Calculated properties

* MnCuZn2 in P4/mmm: DFT (r2SCAN) net magnetization 0.00 μB/atom
* Sc3ZrO in P4/mmm: DFT (r2SCAN) R(450 nm) 48 %, R(550 nm) 47 %, R(633 nm) 52 %, R(650 nm) 53 %
* Rb2SnI5 in Cm: r²SCAN+rVV10 Bader volume averaged over Rb sites 31.5 Å3, Bader volume averaged over Sn sites 24.6 Å3, Bader volume averaged over I sites 54.4 Å3
* YZrFe4 in F-43m: DFT (r2SCAN) maximum local moment m_max 2.56 Bohr magnetons, saturation magnetisation μ_0M_s 0.86 T, magnitude of the spin polarization at the Fermi level 13 %
* hexagonal Rb3Sb in P63/mmc: r²SCAN+rVV10 computed min. direct gap 0.56 eV, computed energy gap including spin-orbit interaction 0.39 eV [measured: Rb3Sb (cubic): band gap 1.0 eV (p-type); Rb3Sb (β, Fm-3m): band gap 1.0 eV]
* CaLaAg in P-62m: DFT (r2SCAN) average volume per atom 31.2 Å3/atom
* CdS(110) (F-43m)/Al2Ge2O7(110) (C2/c) junction: r²SCAN+rVV10 W_sep 0.70 J m⁻², shortest distance across the interface 2.19 Å, interface dipole Δ -0.42 eV
* Na3MnNp2Se6 in C2/m: r²SCAN+rVV10 occupied Se 4p band center relative to the valence band maximum -2.66 eV